Computed values

With r2SCAN+rVV10, we obtain for orthorhombic AgCs2I3 (Pnma, no. 62) a unit cell volume of 1084 Å³, a number of formula units Z of 4 and a volume per atom of 45.17 Å³.

Calculations on tetragonal B2CoLaOs (I-4m2, no. 119) with r2SCAN yield a unit cell volume (10 atoms) of 148.1 Å³.

With PET-OMat-S (machine-learned potential), we obtain for tetragonal AsCr6N2P (I-42m, no. 121) a unit cell volume (Z = 2) of 217.2 Å³.

Calculations on monoclinic Cl3Cr2F2I3Tl4 (C2, no. 5) with PBEsol yield a unit cell volume (Z = 2) of 755.8 Å³.

Calculations on MgCd2S2Se (P3m1) with PBE yield a unit cell volume (6 atoms) of 157.8 Å³.

With PBEsol, we obtain for hexagonal ordered Si0.5Sn0.5 (P63mc, no. 186) a unit cell volume of 107.4 Å³ and a number of atoms in the cell of 4.

With EAM (force field), we obtain for Pd3Fe (C2/m) a unit cell volume (Z = 2) of 111.9 Å³.

Calculations on tetragonal PtTa5W4 (P4/mmm, no. 123) with PBEsol yield a unit cell volume of 165.3 Å³ and a number of atoms in the cell of 10.

Calculations on tetragonal InIr2Ti2 (P4/mbm, no. 127) with r2SCAN yield a unit cell volume of 165.4 Å³ and a number of formula units Z of 2.

Calculations on GeSiO4 (Cmmm) with SevenNet-l3i5 (machine-learned potential) yield a unit cell volume of 105.4 Å³, a number of formula units Z of 2 and a volume per atom of 8.785 Å³.

With r2SCAN+rVV10, we obtain for orthorhombic F2Pt (Immm, no. 71) a unit cell volume of 75.18 Å³ and a number of formula units Z of 2.

Calculations on InGaAlSb3 (P3m1) with PBE+D3 yield a unit cell volume (12 atoms) of 375.6 Å³.

With PBEsol+U, we obtain for AgZnSbO4 (I-4) a unit cell volume (14 atoms) of 223.4 Å³ and a volume per atom of 15.96 Å³.

Calculations on BaMgS2O8 (P-3m1) with HSE06 yield a unit cell volume of 169.7 Å³ and a number of formula units Z of 1.

With PET-OMat-S (machine-learned potential), we obtain for Ca4PI5 (C2/m) a unit cell volume of 735.7 Å³ and a number of formula units Z of 2.

Calculations on tetragonal Al2Pt5Y (I4/mmm, no. 139) with PBEsol yield a unit cell volume (16 atoms) of 248.4 Å³ and a volume per atom of 15.53 Å³.